DFT results

r2SCAN predicts that triclinic Pd15 Re1 Se32 (P-1) has a unit cell volume (Z = 1) of 996.0 Å³ and a volume per atom of 20.75 Å³. PET-MAD-S 1.6 (machine-learned potential) gives rhombohedral Bi1 Ge1 Mg1 P1 (R3m) a unit cell volume (hexagonal axes) of 318.2 Å³ and a number of formula units Z of 3. r2SCAN gives cubic In7 Sc1 (Fm-3m) a unit cell volume (32 atoms) of 788.2 Å³. r2SCAN gives rhombohedral Au1 C1 Nb2 (R-3m) a unit cell volume (hexagonal axes) of 359.8 Å³ and a number of atoms in the cell of 24. PBE gives CdMg4Se5 (I-4m2) a unit cell volume (20 atoms) of 549.9 Å³. r2SCAN predicts that rhombohedral Cd4 S5 Zn1 (R3m) has a unit cell volume (hexagonal axes) of 725.5 Å³ and a number of formula units Z of 3. PBEsol+D3(BJ)+SOC predicts that tetragonal ordered InAs0.5Sb0.5 (P-4m2) has a unit cell volume (4 atoms) of 121.2 Å³. r2SCAN gives rutile VO2 (P42/mnm) a unit cell volume of 58.32 Å³, a number of atoms in the cell of 6 and a volume per atom of 9.720 Å³. mBEEF gives L10 CoPd (remark: not the ground state) a unit cell volume of 26.75 Å³ and a number of atoms in the cell of 2. MACE-MPA-0 (machine-learned potential) gives Si2CO6 (C2) a unit cell volume of 193.0 Å³ and a number of formula units Z of 2. HSE12s predicts that monoclinic Bi1 In1 Na2 Se4 (P2/m) has a unit cell volume (8 atoms) of 204.2 Å³. PBE+U predicts that tetragonal Cr1 Fe1 O6 W1 (P-421m) has a unit cell volume of 196.0 Å³ and a number of atoms in the cell of 18. r2SCAN predicts that hexagonal Cl2 I1 Li1 (P63/mmc) has a unit cell volume of 219.0 Å³, a number of atoms in the cell of 8 and a volume per atom of 27.38 Å³. OFR2 gives trigonal K1 O2 Rh1 (P-3m1) a unit cell volume (4 atoms) of 51.00 Å³. PBEsol gives Cu6Ge (R-3m) a unit cell volume (hexagonal axes, 21 atoms) of 249.9 Å³. r2SCAN+U gives FeF3 (Fd-3m) a unit cell volume (Z = 16) of 1113 Å³.